Task: estimate the DFT (r2SCAN) result for Mg2CdSe3 in #9.
Answer: cell volume 650.2 Å³ and number of atoms in the cell 24

Task: estimate the r2SCAN+rVV10 result for Ba2SrTeO6 in #87.
Answer: cell volume 314.0 Å³ and number of atoms in the cell 20

Q: What does DFT (PBE) give for MgZnH4Se2O10 in P-1?
A: The cell volume is 203.3 Å³ and the number of atoms in the cell is 18.

Task: estimate the PET-OMat-S+D3(BJ) (machine-learned potential) result for Ga12P6As3BiSb2 in #1.
Answer: cell volume (Z = 1) 554.8 Å³ and volume per atom 23.12 Å³

Q: What does WC give for Au2HgGeS2Te2 in Fmm2?
A: The cell volume (Z = 4) is 845.0 Å³ and the volume per atom is 26.41 Å³.

Q: What does DFT (PBEsol) give for InAl2N3 in P3m1?
A: The cell volume is 72.40 Å³ and the number of atoms in the cell is 6.

Task: estimate the DFT (r2SCAN) result for Ir10Cu2Au16Be12Cd2Al3 in #8.
Answer: cell volume 1234 Å³ and number of formula units Z 2

Q: What does r2SCAN+rVV10 give for MgInSbTe in Pmn21?
A: The cell volume is 273.9 Å³, the number of formula units Z is 2 and the volume per atom is 34.24 Å³.

Q: What does DFT (PBEsol) give for Na2CrO4 (sodium chromate(VI)) in #148?
A: The cell volume (hexagonal axes, 126 atoms) is 1913 Å³.

Task: estimate the PBE+D3(BJ) result for TiPtSe2Te2 in #6.
Answer: cell volume (Z = 1) 136.4 Å³

Q: What does hybrid DFT (HSE06) give for Zr2Ti2PbP in #107?
A: The cell volume (Z = 2) is 225.4 Å³.

Q: What does PBE+U give for MgGd2Ge2 in #127?
A: The cell volume (10 atoms) is 232.6 Å³.

Task: estimate the DFT (r2SCAN) result for Cd4S3 in #166.
Answer: cell volume (hexagonal axes) 448.7 Å³ and number of atoms in the cell 21

Q: What does PET-OMat-S+D3(BJ) (machine-learned potential) give for AgC2N3 (silver(I) dicyanamide) in #62?
A: The cell volume is 350.5 Å³, the number of atoms in the cell is 24 and the volume per atom is 14.60 Å³.

Task: estimate the DFT (r2SCAN) result for Ce2MgNi2 in #127.
Answer: cell volume 203.6 Å³, number of formula units Z 2 and volume per atom 20.36 Å³

Q: What does r2SCANh give for chalcopyrite magnesium germanium diarsenide?
A: The cell volume is 391.8 Å³, the number of atoms in the cell is 16 and the volume per atom is 24.49 Å³.